Calculated properties

formula  space group  functional  remark  bulk modulus divided by modulus of rigidity  compressional wave velocity [km s⁻¹]  shear-wave speed c_s [km s⁻¹]  average acoustic velocity [km s⁻¹]  T_D [K]  minimum lattice contribution to the thermal conductivity [W/mK]
CaB2O4(I)  -  r²SCAN  -  2.05  7.16  3.89  4.34  581  1.7
Mg2Zn4Ga3  P-1  r²SCAN  metallic, and in good metals electrons carry most of the heat  4.22  3.97  1.69  1.91  221  0.62
YScO2Te  P2_1/m  r²SCAN  -  2.36  5.22  2.72  3.04  341  0.84
Ca2IrPtZn  Imm2  r²SCAN  metallic, and in good metals electrons carry most of the heat  2.33  4.10  2.14  2.39  261  0.62
Bi3InTe6  R3m  r2SCAN+rVV10  -  2.98  2.42  1.17  1.31  121  0.25
(C10H6)(C8H4N2)  P-1  r2SCAN+rVV10  -  2.40  3.93  2.04  2.28  308  0.92
V12Rh3Ga  Pmmm  r²SCAN  metallic, and in good metals electrons carry most of the heat  2.07  6.87  3.72  4.15  521  1.4
Mg4Ir3Cu  I4/mmm  r²SCAN  metallic, and in good metals electrons carry most of the heat  2.22  4.56  2.42  2.71  328  0.87
CoRu2O6  Cmmm  r2SCAN+U  -  2.36  7.34  3.82  4.27  583  1.7
Sr3Mn2ZrO9  P-3m1  r2SCAN+U  -  1.54  7.66  4.52  5.01  653  1.8
CaPd4AlSn2  R-3m  r²SCAN  metallic, and in good metals electrons carry most of the heat  2.64  3.76  1.89  2.12  237  0.59
LaYNi2  Amm2  r²SCAN  metallic, and in good metals electrons carry most of the heat  3.47  3.71  1.69  1.91  205  0.51